DFT results

| Formula | Space group | Method | Remark | Elastic Debye temperature [K] |
|---|---|---|---|---|
| K3ClI2 | #164 | PBEsol | - | 153.3 |
| RuSb4 | C2221 | LDA | - | 291.8 |
| CaIn2Te4 | I4/m | PBEsol | - | 138.4 |
| BaCuSn | P-6m2 | PBEsol | - | 171.4 |
| YScTl2S4 | #10 | HSE06 | - | 259.6 |
| KAgCdSe2 | #13 | PBEsol | - | 126.2 |
| TaRhNiLi | #119 | PBEsol | - | 313.6 |
| GaAl2P2Sb | #119 | PBEsol | - | 379.4 |
| In3AlAs3Sb | #25 | PET-OMat-S (machine-learned potential) | - | 243.4 |
| Sn8PbGe | #83 | MACE-MPA-0 (machine-learned potential) | doubtful: it relaxed to a cell whose proportions differ from the given one's by over 8% | 92.02 |
| Li2In2SiS6 | #9 | PBEsol | - | 270.9 |
| Ta5Cu | #12 | PBEsol | - | 263.0 |